r²SCAN run on NiCu₆Sn (P4/nmm) finished: magnetic moment = 0.00 μB/formula unit
r²SCAN run on Ba2CrTaO6 (Fm-3m) (remark: not the ground state) finished: magnetic moment = 3.0 μB/formula unit
r²SCAN run on Ca₄Au₂O₉ (P3̄c1) finished: magnetic moment = 0.00 μB/formula unit
r2SCAN+U run on ZnW₂O₆ (Pmn2₁) finished: magnetic moment = 0.00 μB/formula unit
GGA-PBEsol run on RuCd₂ (P4/mmm) finished: magnetic moment = 0.24 μB/formula unit
r²SCAN run on Ti₃PdZn₂ (P4mm) (remark: the magnetic order is undecided) finished: magnetic moment = 0.23 μB/formula unit
r²SCAN run on La₂Cu₅Ga₃ (P4mm) finished: magnetic moment = 0.00 μB/formula unit
r²SCAN run on MoNi3 (Pmmn) finished: magnetic moment = 0.00 μB/formula unit
r2SCAN+rVV10 run on PtGaTaTe₅ (P6₃mc) finished: magnetic moment = 0.00 μB/formula unit
r²SCAN run on Nb₃MnRu₄ (Pmmm) finished: magnetic moment = 0.13 μB/formula unit
HSE run on K₃NbO₄ (I4̄2m) finished: magnetic moment = 0.00 μB/formula unit
r²SCAN run on Ag₂KVF₆ (Fm3̄m) (remark: another spin order may be lower) finished: magnetic moment = 1.75 μB/formula unit